Calculated properties

Sr2MgB2Se6 (space group C2/m)
functional: GGA-PBEsol
cell volume (Z = 2): 523.3 Å³

Pb2Ca2SbBiS (space group #107)
functional: rSCAN
cell volume: 453.2 Å³
number of atoms in the cell: 14

Th3SiN (space group #62)
functional: r²SCAN
unit cell volume: 472.0 Å³
number of formula units Z: 4
volume per atom: 23.60 Å³

SrSbAs (space group #156)
functional: r²SCAN
unit cell volume: 90.46 Å³
number of atoms in the cell: 3
volume per atom: 30.15 Å³

Mg2NaAlSe4 (space group #121)
functional: GGA-PBEsol
cell volume (Z = 2): 418.6 Å³

LiTiCoSn (space group #216)
functional: HSE06
volume of the unit cell: 219.0 Å³
number of formula units Z: 4
volume per atom: 13.69 Å³

HInO2 (space group #160)
functional: r²SCAN
volume of the conventional unit cell (hexagonal axes): 133.5 Å³
number of atoms in the cell: 12

spinel magnesium indium sulfide
functional: r²SCAN
cell volume: 1261 Å³
number of atoms in the cell: 56

MoIrO6 (space group #123)
functional: GGA-PBE
unit cell volume (8 atoms): 109.4 Å³
volume per atom: 13.67 Å³

alpha-sodium thiophosphate
functional: GGA-PBE
unit cell volume: 352.8 Å³
number of atoms in the cell: 16

Dy2ScInO (space group #123)
functional: GGA-PBEsol
remark: doubtful
volume of the conventional unit cell: 99.86 Å³
number of formula units Z: 1

K6Mg5(CO3)8 (space group R-3)
functional: r2SCAN+rVV10
unit cell volume (hexagonal axes, 129 atoms): 1446 Å³

NaTl-type LiCd (space group Fd-3m)
functional: MACE-MPA-0 (machine-learned potential)
cell volume: 307.5 Å³
number of atoms in the cell: 16

Cu4Pd2Co8NiPt (space group I4/mmm)
functional: r²SCAN
cell volume (Z = 2): 382.5 Å³

BaSrTi2O6 (space group Fm-3m)
functional: LDA
volume of the conventional unit cell: 477.9 Å³
number of atoms in the cell: 40

antiperovskite Yb3AlC (space group Pm-3m)
functional: GGA-PBEsol
remark: doubtful: two programs disagree under PBEsol
unit-cell volume: 118.5 Å³
number of formula units Z: 1

SrPd2Si2 (space group I4/mmm)
functional: r²SCAN
volume of the unit cell (10 atoms): 185.9 Å³

Ga2Al2SbAs3 (space group #8)
functional: PBE+D3(BJ)
volume of the conventional unit cell: 394.7 Å³
number of formula units Z: 2

ZrTiHfN3 (space group #44)
functional: r²SCAN
conventional cell volume (Z = 2): 133.7 Å³
volume per atom: 11.14 Å³

CoNi3 (space group #44)
functional: PET-OMat-S (machine-learned potential)
volume of the conventional unit cell: 86.48 Å³
number of formula units Z: 2

ZnGeO2 (space group #129)
functional: rev-vdW-DF2
unit cell volume (8 atoms): 108.9 Å³
volume per atom: 13.61 Å³

Cu2P2O7 (space group P21/c)
functional: r²SCAN
cell volume V (Z = 2): 237.5 Å³

InSbTeSSe (space group Pm)
functional: r2SCAN+D3(BJ)
unit-cell volume: 307.8 Å³
number of atoms in the cell: 10

wurtzite cadmium selenide (space group #186)
functional: GGA-PBEsol
cell volume V: 113.0 Å³
number of atoms in the cell: 4
volume per atom: 28.25 Å³